With r²SCAN+U, we obtain for the (0001) face of MnPtF6 (R-3) (outermost layer a half-occupied layer of Mn, subsurface 3 F) a specific surface energy of 0.78 J m-2.
Calculations on the (10-11) face of Pt4Bi3Sb5 (R3) (sites: 2) with RPA, on RPBE's structures yield an adsorption energy of CO in the random phase approximation of -0.54 eV.
Calculations on gamma-Si3N4 (Fd-3m) with r²SCAN yield a rate of change of the top mode's frequency with pressure of 4.2 cm-1/GPa, a mode Grüneisen parameter of the highest-frequency phonon of 1.37, a min. Grüneisen γ (modes ≥ 50 cm-1) of 0.66 and a bulk modulus of elasticity of 322 GPa. In the lab, Si3N4 (Fd-3m) shows a bulk modulus of 300 GPa (γ (cubic spinel), polycrystal).
With r²SCAN, we obtain for V4ZnGeN2 (P-6m2) a V 3d PDOS at E_F (states/eV/V atom) of 0.79, a Zn 3d PDOS at E_F (states/eV/Zn atom) of 0.013, a Ge 4s PDOS at E_F (states/eV/Ge atom) of 0.016, a Ge 4p PDOS at E_F (states/eV/Ge atom) of 0.13 and a N 2p PDOS at E_F (states/eV/N atom) of 0.060.
With RS-DDH, we obtain for Rb2TeCl4Br2 (I4/mmm) a computed band gap E_g of 3.88 eV.
With r²SCAN+rVV10, we obtain for Tl3Sc3USe8 (R-3m) an absolute local spin moment on U including SOC of 1.82 μ_B.
With r²SCAN+rVV10, we obtain for Hf2ZrN4 (Cmcm) an average volume per atom of 11.9 Å^3/atom.
Calculations on Sr2BiAlS5 (Cmc2_1) (T = 300 K) with r²SCAN yield a phonon frequency at which cumulative κ_lat reaches 50% of the total of 39 cm-1 and a phonon frequency at which cumulative κ_lat reaches 90% of the total of 209 cm-1.
Calculations on Ti2MnPt2CoAl2 (P-4m2) with HISS yield a net spin moment of 0.25 μ_B/atom.
Calculations on the point defect Li_{Cd} in Mg2HgCdSe4 (I-42m) (under the most favorable growth conditions for the defect) with r²SCAN+rVV10 with HSE06 band edges yield an E_form (E_F at midgap) of 0.41 eV.
With r²SCAN, we obtain for Pt6Ga2B (Fm-3m) a principal component of the electric field gradient at the gallium site of 0.00 ×10²¹ V/m² and a principal component of the electric field gradient at the boron site of 0.00 ×10²¹ V/m².
Calculations on FeTi3Sn2(PO4)6 (P1) with r²SCAN+U yield an absolute local spin moment on Fe including SOC of 3.44 μ_B and a total spin magnetic moment with spin-orbit coupling of 4.00 μB per formula unit.
Calculations on C18H10Cd2N4O12 (C2/m) with r²SCAN+rVV10 (remark: elastically unstable) yield a second-order elastic constant C44 of -2.2 GPa, a second-order elastic constant C55 of 12.3 GPa, a second-order elastic constant C66 of 1.9 GPa, a second-order elastic constant C15 of -1.3 GPa, a second-order elastic constant C25 of -4.2 GPa and a second-order elastic constant C35 of -0.9 GPa.
Calculations on Sb2Se2S (R3m) with r²SCAN + SOC (remark: The undoped crystal's own electrons and holes change the coefficient by 10 μV/K or more up to 10¹⁸ per cm³ at 600 K and up to 10¹⁹ at 900 K, and the second set's often at heavier doping and lower temperature too. Those values hang on the gap, and on giving electrons and holes the same relaxation time. r2SCAN usually makes a gap too narrow. HSE06 gives these bands a gap of 0.55 eV) yield a ratio of a-axis electrical conductivity to relaxation time at room temperature without doping of 0.00061 ×10¹⁸ per Ω m s, a ratio of a-axis electrical conductivity to relaxation time at 600 K without doping of 0.12 ×10¹⁸ per Ω m s, a ratio of a-axis electrical conductivity to relaxation time at 900 K without doping of 0.91 ×10¹⁸ per Ω m s, a c-axis electrical conductivity per relaxation time σ/τ of the undoped material at room temperature of 0.00029 ×10¹⁸ per Ω m s, a c-axis electrical conductivity per relaxation time σ/τ of the undoped material at 600 K of 0.046 ×10¹⁸ per Ω m s and a c-axis electrical conductivity per relaxation time σ/τ of the undoped material at 900 K of 0.33 ×10¹⁸ per Ω m s.
Calculations on Ru2Ni3PtAl6 (P4/mmm) with r²SCAN yield a mass per unit volume of 7.974 g cm⁻³, a mean nearest-neighbor separation of 2.527 Å, a lattice parameter a of 3.005 Å, a c lattice constant of 16.95 Å and an average Ni-site bond length (8 nearest neighbors) of 2.535 Å.
With r²SCAN+U, we obtain for TaWO5 (C2/c) a maximum sphere-projected spin moment of 0.41 μ_B and an energy of the lowest competing magnetic order relative to the lowest altermagnetic order of -0.4 meV per magnetic atom.
With r²SCAN+rVV10, we obtain for RbLiPu2Br8 (P2/m) an effective hole mass parallel to b of 31 m₀.
Calculations on electrons in Ag2CdGeO4 (I-4) with r²SCAN + SOC (remark: The undoped crystal's own electrons and holes change the coefficient by 10 μV/K or more up to 10¹⁹ per cm³ at 300 K, up to 10²⁰ at 600 K and up to 10²⁰ at 900 K, and the second set's often at heavier doping and lower temperature too. Those values hang on the overlap, and on giving electrons and holes the same relaxation time. r2SCAN can close a real gap. HSE06 gives these bands a gap of 0.83 eV) yield a Seebeck coefficient at 600 K and a carrier concentration of 1e+18 cm⁻³ of -41 uV/K, a Seebeck coefficient at 600 K and a carrier concentration of 1e+19 cm⁻³ of -46 uV/K and a Seebeck coefficient at 600 K and a carrier concentration of 1e+20 cm⁻³ of -66 uV/K.
Calculations on the (110) surface of Cu8AlSi2 (Immm) with r²SCAN yield an electron work function of 4.48 eV.
Calculations on Y8AsTe4S3 (R-3m) with r²SCAN+rVV10 yield a product of resistivity and electron mean free path along the least favourable axis of 87.0 ×10⁻¹⁶ Ω m².
Calculations on Rb3PtO2 (Pnnm) with r²SCAN+rVV10 yield a Bader partial charge averaged over Rb sites of 0.79 e, a Bader partial charge averaged over Pt sites of -0.02 e and a Bader partial charge averaged over O sites of -1.18 e.
Calculations on RaLaFeO4 (I4mm) with HSE yield a computed smallest valence-to-conduction band separation at the same k-point of 3.59 eV and a computed E_g (with SOC) of 3.55 eV.
With r²SCAN, we obtain for the (10-10) face of mercury (P6/mmm) (outermost layer Hg, subsurface Hg) an electron work function of 4.19 eV. In the lab, Hg (solid, R-3m) shows a work function of 4.49 eV.
Calculations on Ca2HfMoO6 (P2_1/c) with r²SCAN+U yield a second-order elastic constant C11 of 267 GPa, a second-order elastic constant C12 of 150 GPa, a second-order elastic constant C13 of 90.1 GPa, a second-order elastic constant C22 of 305 GPa, a second-order elastic constant C23 of 90.0 GPa and a second-order elastic constant C33 of 335 GPa.